Formula & experiment & Theory & Remark & Result \\
\hline
hexagonal LaSeF(10$\bar{1}$0)/cubic AlAs(110) interface & - & r2SCAN+rVV10 with HSE06 band edges & - & barrier height for holes going from LaSeF to AlAs -0.915 eV; barrier height for electrons going from AlAs to LaSeF -0.447 eV \\
F-43m GaSb(110) on F-43m CuI(110) & - & r2SCAN+rVV10 with HSE06 band edges & not checked against measurements & barrier height for holes going from GaSb to CuI 0.97 eV; barrier height for electrons going from CuI to GaSb -0.97 eV \\
trigonal MgBr$_2$(0001)/cubic Si(110) interface, lattice match 3 & - & r2SCAN+rVV10 with HSE06 band edges & - & barrier height for holes going from MgBr$_2$ to Si -2.67 eV; barrier height for electrons going from Si to MgBr$_2$ 1.67 eV \\
orthorhombic SnS(100)/cubic ScPdSb(110) interface & - & r2SCAN+rVV10 with HSE06 band edges & - & barrier height for holes going from SnS to ScPdSb -0.97 eV \\
Fd-3m Si(110) on I-42d CuInS2(110) & the interface of Si with CuInS2: valence band offset 0.08 eV (in size, core-level XPS) & r2SCAN+rVV10 with HSE06 band edges & - & barrier height for holes going from Si to CuInS$_2$ 0.42 eV \\
orthorhombic LaCrO3(100) covered by cubic AgCl(110) & - & r2SCAN+rVV10 with HSE06 band edges & - & barrier height for holes going from AgCl to LaCrO$_3$ -0.678 eV; barrier height for electrons going from LaCrO$_3$ to AgCl -2.73 eV \\
orthorhombic Sr$_2$Sn(100)/cubic Li$_3$Sb(100) interface & - & r2SCAN+rVV10 with HSE06 band edges & - & barrier height for holes going from Sr$_2$Sn to Li$_3$Sb 0.20 eV; barrier height for electrons going from Li$_3$Sb to Sr$_2$Sn -0.31 eV \\
rhombohedral Ba$_3$As$_2$O$_8$(0001)/trigonal SnSe$_2$(0001) interface & - & r2SCAN+rVV10 with HSE06 band edges & - & barrier height for holes going from Ba$_3$As$_2$O$_8$ to SnSe$_2$ 0.02 eV; barrier height for electrons going from SnSe$_2$ to Ba$_3$As$_2$O$_8$ 5.02 eV \\
zircon-type YVO$_4$(100)/cubic PbS(111) interface & - & r2SCAN+rVV10 with HSE06 band edges & - & barrier height for holes going from YVO$_4$ to PbS -4.20 eV \\
trigonal La$_2$O$_3$(01$\bar{1}$1)/monoclinic TaON(100) interface & - & r2SCAN+rVV10 with HSE06 band edges & - & barrier height for holes going from La$_2$O$_3$ to TaON -0.41 eV; barrier height for electrons going from TaON to La$_2$O$_3$ 1.78 eV \\
hexagonal CdS(11$\bar{2}$0)/tetragonal AlInAs$_2$(100) [zincblende (110)] interface & - & r2SCAN+rVV10 with HSE06 band edges & - & barrier height for holes going from CdS to AlInAs$_2$ -1.37 eV; barrier height for electrons going from AlInAs$_2$ to CdS -0.57 eV \\
F-43m ScAuSn(100) on Fm-3m PbTe(100) & - & r2SCAN+rVV10 with HSE06 band edges & - & barrier height for holes going from ScAuSn to PbTe 1.12 eV; barrier height for electrons going from PbTe to ScAuSn 0.891 eV \\
tetragonal CdSnP$_2$(110)/cubic GaAs(110) interface & - & r2SCAN+rVV10 with dielectric-dependent hybrid r2SCAN band edges & not checked against measurements & barrier height for holes going from CdSnP$_2$ to GaAs -0.30 eV; barrier height for electrons going from GaAs to CdSnP$_2$ -0.36 eV \\
cubic Cu$_3$NbS$_4$(100)/hexagonal GaN(11$\bar{2}$0) interface & - & r2SCAN+rVV10 with HSE06 band edges & - & barrier height for holes going from Cu$_3$NbS$_4$ to GaN -0.595 eV; barrier height for electrons going from GaN to Cu$_3$NbS$_4$ -1.22 eV \\
rhombohedral IrF$_3$(01$\bar{1}$2)/tetragonal RbAlF$_4$(001) interface & - & r2SCAN+rVV10 with HSE06 band edges & - & barrier height for holes going from IrF$_3$ to RbAlF$_4$ -0.24 eV; barrier height for electrons going from RbAlF$_4$ to IrF$_3$ -6.67 eV \\
tetragonal BiOBr(001)/tetragonal HfO$_2$(001) interface & - & r2SCAN+rVV10 with HSE06 band edges & - & barrier height for holes going from BiOBr to HfO$_2$ 1.19 eV \\
Pmc21 AlGaN2(010) [wurtzite (10-10)] on Fdd2 Sr3As4(010), fit 2 & - & r2SCAN+rVV10 with HSE06 band edges & - & barrier height for holes going from AlGaN$_2$ to Sr$_3$As$_4$ -1.50 eV; barrier height for electrons going from Sr$_3$As$_4$ to AlGaN$_2$ 1.75 eV \\
anti-bixbyite Mg$_3$P$_2$(110)/cubic Y$_3$Al$_5$O$_{12}$(110) interface & - & r2SCAN+rVV10 with HSE06 band edges & - & barrier height for holes going from Mg$_3$P$_2$ to Y$_3$Al$_5$O$_{12}$ 3.41 eV; barrier height for electrons going from Y$_3$Al$_5$O$_{12}$ to Mg$_3$P$_2$ -0.60 eV \\
tetragonal Ga$_2$AsP(112) [zincblende (110)]/monoclinic La$_2$Si$_2$O$_7$(011) interface & - & r2SCAN+rVV10 with HSE06 band edges & - & barrier height for holes going from Ga$_2$AsP to La$_2$Si$_2$O$_7$ 2.77 eV; barrier height for electrons going from La$_2$Si$_2$O$_7$ to Ga$_2$AsP -2.42 eV \\
orthorhombic RuSb$_2$(010)/trigonal Ag$_2$BaS$_2$(10$\bar{1}$1) interface & - & r2SCAN+rVV10 with HSE06 band edges & - & barrier height for holes going from RuSb$_2$ to Ag$_2$BaS$_2$ 0.454 eV; barrier height for electrons going from Ag$_2$BaS$_2$ to RuSb$_2$ -1.01 eV \\
β-Mg$_2$Si(110)/orthorhombic Ca$_3$SiO(001) interface & - & r2SCAN+rVV10 with HSE06 band edges & - & barrier height for holes going from Mg$_2$Si to Ca$_3$SiO -1.01 eV; barrier height for electrons going from Ca$_3$SiO to Mg$_2$Si -1.03 eV \\
chalcopyrite AgGaTe$_2$(110)/cubic CdSe(110) interface & - & HSE & not checked against measurements & barrier height for holes going from AgGaTe$_2$ to CdSe 0.95 eV; barrier height for electrons going from CdSe to AgGaTe$_2$ 0.63 eV \\
F-43m InAs(100) on I-42d CuAlTe2(001), fit 2 & - & r2SCAN+rVV10 with dielectric-dependent hybrid r2SCAN band edges & not checked against measurements & barrier height for holes going from InAs to CuAlTe$_2$ -0.30 eV; barrier height for electrons going from CuAlTe$_2$ to InAs -2.25 eV \\
cubic Li$_2$Se(110)/rhombohedral B$_6$As(10$\bar{1}$1) interface & - & r2SCAN+rVV10 with HSE06 band edges & - & barrier height for holes going from Li$_2$Se to B$_6$As -0.72 eV; barrier height for electrons going from B$_6$As to Li$_2$Se -0.43 eV \\